Ag4Mg (space group Immm); r2SCAN; plasma frequency 8.08 eV; vF,rms 12.9 ×10⁵ m/s; electrical resistivity times electron MFP 10.0 ×10⁻¹⁶ Ω m²; smallest intraband plasma frequency 7.97 eV; Drude plasma energy (maximum over directions) 8.18 eV; figure of merit ρλ along the optimal transport axis 9.73 ×10⁻¹⁶ Ω m²
ordered Sr0.5Ca0.5NiAs (space group P-3m1); r2SCAN; plasma frequency 4.31 eV; vF,rms 4.65 ×10⁵ m/s; electrical resistivity times electron MFP 14.8 ×10⁻¹⁶ Ω m²; smallest intraband plasma frequency 0.81 eV; Drude plasma energy (maximum over directions) 5.25 eV; figure of merit ρλ along the optimal transport axis 10.2 ×10⁻¹⁶ Ω m²
AuBi3 (space group P21/m); r2SCAN+rVV10; plasma frequency 5.27 eV; vF,rms 8.47 ×10⁵ m/s; electrical resistivity times electron MFP 16.1 ×10⁻¹⁶ Ω m²; smallest intraband plasma frequency 4.13 eV; Drude plasma energy (maximum over directions) 6.41 eV; figure of merit ρλ along the optimal transport axis 11.6 ×10⁻¹⁶ Ω m²
CuGa4Pd3Y2 (space group P-4m2); r2SCAN; plasma frequency 5.26 eV; vF,rms 5.56 ×10⁵ m/s; electrical resistivity times electron MFP 10.7 ×10⁻¹⁶ Ω m²; smallest intraband plasma frequency 4.13 eV; Drude plasma energy (maximum over directions) 5.74 eV; figure of merit ρλ along the optimal transport axis 9.16 ×10⁻¹⁶ Ω m²
Si6Ta5V5 (space group Amm2); r2SCAN; plasma frequency 1.88 eV; vF,rms 1.92 ×10⁵ m/s; electrical resistivity times electron MFP 29.2 ×10⁻¹⁶ Ω m²; smallest intraband plasma frequency 1.50 eV; Drude plasma energy (maximum over directions) 2.44 eV; figure of merit ρλ along the optimal transport axis 17.9 ×10⁻¹⁶ Ω m²
ordered RhGa0.2Al0.8 (space group P4/mmm); r2SCAN; plasma frequency 4.60 eV; vF,rms 6.79 ×10⁵ m/s; electrical resistivity times electron MFP 18.4 ×10⁻¹⁶ Ω m²; smallest intraband plasma frequency 4.50 eV; Drude plasma energy (maximum over directions) 4.64 eV; figure of merit ρλ along the optimal transport axis 18.0 ×10⁻¹⁶ Ω m²
Mg4Sr3 (space group I4/mmm); r2SCAN; plasma frequency 4.32 eV; vF,rms 5.99 ×10⁵ m/s; electrical resistivity times electron MFP 17.3 ×10⁻¹⁶ Ω m²; smallest intraband plasma frequency 4.01 eV; Drude plasma energy (maximum over directions) 4.47 eV; figure of merit ρλ along the optimal transport axis 17.0 ×10⁻¹⁶ Ω m²
IrSr2Zn7 (space group P-4m2); r2SCAN; plasma frequency 4.83 eV; vF,rms 5.81 ×10⁵ m/s; electrical resistivity times electron MFP 13.6 ×10⁻¹⁶ Ω m²; smallest intraband plasma frequency 2.67 eV; Drude plasma energy (maximum over directions) 5.61 eV; figure of merit ρλ along the optimal transport axis 10.5 ×10⁻¹⁶ Ω m²
As3Sc2Y (space group Immm); r2SCAN; plasma frequency 2.28 eV; vF,rms 6.67 ×10⁵ m/s; electrical resistivity times electron MFP 64.4 ×10⁻¹⁶ Ω m²; smallest intraband plasma frequency 2.25 eV; Drude plasma energy (maximum over directions) 2.31 eV; figure of merit ρλ along the optimal transport axis 62.5 ×10⁻¹⁶ Ω m²
La2PdGa4Al3 (space group P-4m2); r2SCAN; plasma frequency 3.35 eV; vF,rms 5.12 ×10⁵ m/s; electrical resistivity times electron MFP 24.5 ×10⁻¹⁶ Ω m²; smallest intraband plasma frequency 2.32 eV; Drude plasma energy (maximum over directions) 3.75 eV; figure of merit ρλ along the optimal transport axis 20.1 ×10⁻¹⁶ Ω m²
Bi3BrLa5 (space group P63/mcm); r2SCAN+rVV10; plasma frequency 2.06 eV; vF,rms 3.21 ×10⁵ m/s; electrical resistivity times electron MFP 41.0 ×10⁻¹⁶ Ω m²; smallest intraband plasma frequency 1.60 eV; Drude plasma energy (maximum over directions) 2.76 eV; figure of merit ρλ along the optimal transport axis 24.6 ×10⁻¹⁶ Ω m²
Hf2IrNZr (space group Cmcm); r2SCAN; plasma frequency 3.19 eV; vF,rms 3.88 ×10⁵ m/s; electrical resistivity times electron MFP 19.7 ×10⁻¹⁶ Ω m²; smallest intraband plasma frequency 2.48 eV; Drude plasma energy (maximum over directions) 3.83 eV; figure of merit ρλ along the optimal transport axis 14.1 ×10⁻¹⁶ Ω m²